DFT results

1. WSSe (No. 164), sheet, 3L: PBE+D3(BJ) cleavage energy 0.60 J/m²
2. SnF4 (I4/mmm), sheet, 2 layers: DFT (LDA) cleavage energy 0.52 J/m²
3. MoSeTe (P21/m), sheet, 1 layer: PBE+D3(BJ) cleavage energy 0.54 J/m²
4. CeTe3 (No. 63), sheet, 2L: PBE+D3(BJ) cleavage energy 0.55 J/m²
5. SnGe2S3Se3 (P31m), sheet, 3 layers: r²SCAN+rVV10 cleavage energy 0.30 J/m²
6. MoReS2Se2 (Cm), sheet, 2 layers: rev-vdW-DF2 cleavage energy 0.47 J/m²
7. GeBi2Te4 (No. 160), sheet, 1 layer thick: DFT-PBE (remark: doubtful: it includes the strain energy of another functional's geometry) cleavage energy 0.05 J/m²
8. BiSbTe3 (P2/m), sheet, 2 layers: r²SCAN+rVV10+SOC (remark: doubtful: it includes the strain energy of another functional's geometry) cleavage energy 0.30 J/m²
9. GaInSe2 (No. 160), sheet, 3L: PET-OMat-S+D3(BJ) (machine-learned potential) cleavage energy 0.31 J/m²
10. CuSnO2 (P4mm), sheet, 2 layers: PBE+D3(BJ) cleavage energy 0.39 J/m²
11. CdI2-type HfSe2, sheet, 3L: CHGNet 0.3.0+D3(BJ) (machine-learned potential) cleavage energy 0.46 J/m²
12. CdI2-type MgBr2, sheet, 2L: PBE+D3(BJ) cleavage energy 0.21 J/m²
13. MoWS4 (No. 8), sheet, 2L: PET-OMat-S+D3(BJ) (machine-learned potential) cleavage energy 0.52 J/m²
14. MoSSe (Cm), sheet, 1 layer: MACE-MPA-0+D3(BJ) (machine-learned potential) cleavage energy 0.54 J/m²
15. 2H-SnS2 (P-3m1), sheet, 1 layer: r²SCAN+rVV10 cleavage energy 0.25 J/m²
16. orthorhombic WTe2, sheet, 2L: PBE+D3(BJ) cleavage energy 0.59 J/m²
17. HfSSe (P3m1), sheet, 2 layers: PET-OMAD-S+D3(BJ) (machine-learned potential) cleavage energy 0.71 J/m²
18. Mo2SSe3 (No. 10), sheet, 3L: PBE+D3(BJ) cleavage energy 0.57 J/m²
19. VSSe (P3m1), sheet, 2 layers: PBE+D3(BJ) cleavage energy 0.67 J/m²
20. GaTlSeTe (No. 160), sheet, 3L: MACE-MPA-0+D3(BJ) (machine-learned potential) cleavage energy 0.39 J/m²
21. BP (Fmm2), sheet, 3 layers: DFT (LDA) cleavage energy 0.10 J/m²
22. TiHf2S6 (No. 12), sheet, 2L: DFT (LDA) cleavage energy 0.28 J/m²
23. MoWTe4 (No. 31), sheet, 4L: MACE-MPA-0 (machine-learned potential) (remark: doubtful: it includes the strain energy of another functional's geometry) cleavage energy -0.14 J/m²
24. As2Se3 (C2/m), sheet, 2 layers: MACE-MPA-0+D3(BJ) (machine-learned potential) cleavage energy 0.35 J/m²
25. BiSbSe2Te (R3m), sheet, 1 layer: r²SCAN+D3(BJ) cleavage energy 0.33 J/m²
26. WS3 (No. 130), sheet, 1 layer thick: r²SCAN+D3(BJ) cleavage energy 0.35 J/m²
27. SnTiSe4 (No. 10), sheet, 1 layer thick: DFT (LDA) cleavage energy 0.23 J/m²
28. Bi2Te3 (No. 166), sheet, 2L: PBE+D3 cleavage energy 0.38 J/m²
29. In2TeSe (No. 160), sheet, 1 layer thick: PET-OMAD-S+D3(BJ) (machine-learned potential) cleavage energy 0.50 J/m²
30. PtMoS3Se (No. 6), sheet, 3L: rVV10 cleavage energy 0.45 J/m²
31. ScAsSe2Te (No. 160), sheet, 1 layer thick: PET-OMat-S+D3(BJ) (machine-learned potential) cleavage energy 0.61 J/m²
32. 2H graphite (C), sheet, 1 layer thick: DFT (LDA) cleavage energy 0.15 J/m²